Computed values

Calculations on In<sub>2</sub>Te<sub>2</sub>Se [Cc] with ensemble Monte Carlo (on r2SCAN's valleys corrected by HSE06) yield an electron v<sub>avg</sub> from x = 0 to 50 nm under an applied field of 100 kV/cm of 1.82 10⁷ cm/s and an electron drift velocity v<sub>d</sub> at E = 100 kV/cm of 0.52 10⁷ cm/s.
With DFT (r2SCAN), we obtain for ScTiSnN [P63mc] (remark: metallic, and in good metals electrons carry most of the heat) an electronic contribution to the thermal conductivity at 300 K (Wiedemann–Franz law) of 36 W m⁻¹ K⁻¹, a Pugh's ductility index (B/G) of 1.53, a longitudinal sound velocity of 6.46 km s⁻¹, a transverse speed of sound of 3.82 km s⁻¹, an average elastic wave velocity v<sub>m</sub> of 4.23 km s⁻¹, a Debye temperature of 504 K and a minimum lattice thermal conductivity of 1.3 W m⁻¹ K⁻¹.
Calculations on ScFeRu<sub>2</sub>C [P4/mmm] with r2SCAN+SOC yield a MAE/V of 0.43 MJ/m³ and a magnetocrystalline anisotropy energy of 0.17 meV per magnetic atom.
With DFT (r2SCAN), we obtain for DyCuSi [P6<sub>3</sub>/mmc] a ΔE<sub>f</sub> of -0.74 eV per atom.
Calculations on a CaLa/amorphous Al<sub>2</sub>O<sub>3</sub> gate stack with DFT (r2SCAN) (remark: a learned potential made the glass; this method failed a lab check: effective work function on HfO₂) yield an EWF of 3.33 eV.
Calculations on Cr<sub>2</sub>MoAg<sub>12</sub> [I4/m] with PET-OMat-S (machine-learned potential) yield a C<sub>44</sub> of 54.16 GPa, a ν<sub>H</sub> of 0.327, a speed of sound (longitudinal, polycrystalline) of 3.699 km s⁻¹, a speed of sound (shear waves, polycrystal) of 1.875 km s⁻¹ and a Debye temperature from elastic wave velocities of 241.2 K.
With DFT (r2SCAN), we obtain for the (11-21) CaPd<sub>2</sub>Cu<sub>3</sub> surface [P6/mmm] an E<sub>ad</sub> (intact CH<sub>4</sub>, r2SCAN) of -0.21 eV.
Calculations on PtGa<sub>2</sub>I<sub>4</sub>Br<sub>4</sub> [C2/m] with r2SCAN+rVV10 yield a n(Pt 5d) per atom summed over filled states of 8.9, a centroid of the occupied Pt 5d PDOS (E<sub>VBM</sub> = 0) of -1.81 eV, a n(Ga 4s) per atom summed over filled states of 1.0, a centroid of the occupied Ga 4s PDOS (E<sub>VBM</sub> = 0) of -7.39 eV, a n(Ga 4p) per atom summed over filled states of 1.7 and a n(I 5p) per atom summed over filled states of 5.0.
With DFT (r2SCAN), we obtain for Ca2RuIr3Si4 [P-4m2] a ħω_p of 4.43 eV, an RMS Fermi velocity of 5.57 ×10⁵ m/s, a product of resistivity and mean free path of 14.9 ×10⁻¹⁶ Ω m², a smallest principal plasma frequency of 3.05 eV, a largest principal plasma frequency of 4.97 eV and a ρλ product along the best axis of 11.9 ×10⁻¹⁶ Ω m².
With r2SCAN+rVV10, we obtain for SrB2Se6 [Cmc21] a hole effective mass along the c axis of 0.83 m0, a hole mass along the b-axis of 3.4 m0 and an effective mass of holes in the a direction of 6.5 m0.
With r2SCAN with HSE06 band edges, we obtain for a H interstitial in CaCuP [P6<sub>3</sub>/mmc] (at the allowed chemical potentials that minimize its formation energy) a defect formation energy E^f for a mid-gap Fermi level of 0.72 eV.
With r2SCAN+rVV10, we obtain for GaSiTe<sub>3</sub> [P-31m] (temperature: 300 K) a cubic force at classical thermal amplitudes (% of harmonic) of 19, a percentage contribution of four-phonon processes to the scattering of heat-carrying phonons of 7 and a 100 × κ<sub>C</sub>/(κ<sub>P</sub> + κ<sub>C</sub>) of 11.
Calculations on Ge<sub>2</sub>Bi<sub>2</sub>Te<sub>5</sub> [R3m] with r2SCAN+rVV10 yield a minimum optical phonon frequency ω<sub>min</sub> at the Γ point (imaginary modes negative) of 25.33 cm-1.
Calculations on the (311) L12 Ni<sub>3</sub>Fe surface (4.2 Å thin film) with DFT (LDA) yield a magnetization M of 1.24 μB per atom.
Calculations on NaMnFeS<sub>3</sub> [P2<sub>1</sub>/m] with hybrid DFT (HSE06) yield a calculated bandgap energy of 0.00 eV.
Calculations on AgCuVO<sub>4</sub> [Pnma] with r2SCAN+U yield a bulk modulus B of 99 GPa.
With DFT (r2SCAN), we obtain for CeCo4B4-type YRh<sub>4</sub>B<sub>4</sub> a median phonon energy weighted by contribution to the resistivity at 77 K of 13 meV.
Calculations on the (211) Sc<sub>2</sub>FeIr<sub>5</sub>B<sub>2</sub> surface [P4/mbm] with DFT (r2SCAN) yield a specific surface energy of 2.46 J/m2.
Calculations on SrRu<sub>2</sub>Al<sub>2</sub>B [P4/mmm] with DFT (r2SCAN) yield a ratio of absorption cross-section to particle volume for a small sphere suspended in water at wavelengths of 400 to 700 nm of 16 μm²/μm³ and a ratio of absorption cross-section to particle volume for a small sphere suspended in water at wavelengths of 700 to 1350 nm of 11 μm²/μm³.
With DFT (r2SCAN), we obtain for Ba and Sn on each other's sites in Ba<sub>3</sub>Sn<sub>2</sub>O<sub>7</sub> [I4/mmm] (charge: 0) a defect formation energy E<sub>form</sub> of a closely spaced antisite pair of 6.70 eV.
With DFT (r2SCAN), we obtain for Sr4RhZn3 [Pmm2] a plasma frequency of 3.2 eV, a Fermi-surface rms of the electron group velocity of 0.45 ×10⁶ m/s, an electron–phonon coupling-weighted log-average phonon energy ħω_log of 8.7 meV, a ħω̄_2 of 11 meV, a λ⟨ω²⟩ of 42 meV² and a phonon energy ħω where cumulative λ(ω) reaches λ/2 of 9.5 meV.
Calculations on RhTaO<sub>4</sub> [P2/c] with r2SCAN shifted to the HSE06 gap yield a n(0) of 2.50, a clamped-ion dielectric permittivity ε(∞) of 6.27, a refractive index at 589 nm of 2.66, a Δn (long-wavelength limit) of 0.060, a birefringence at 589 nm of 0.076 and a photon energy at which the direct absorption coefficient reaches 1 μm⁻¹ of 2.85 eV.
Calculations on chalcopyrite CuAlSe2 [I-42d] with DFT (r2SCAN) yield a conduction-band effective mass parallel to the ab plane of 0.17 m0 and an effective mass of electrons along the crystallographic c axis of 0.16 m0.
With r2SCAN+rVV10, we obtain for amorphous Hf59Si23Y18 oxynitride with 24% N (remark: a learned potential made the glass) a Cahill-Pohl lower limit to the thermal conductivity at 300 K of 0.93 W m⁻¹ K⁻¹, a Cahill-Pohl minimum thermal conductivity at high temperature of 1.0 W m⁻¹ K⁻¹, a longitudinal elastic wave speed of 5.08 km s⁻¹ and a transverse sound velocity v<sub>t</sub> of 2.62 km s⁻¹.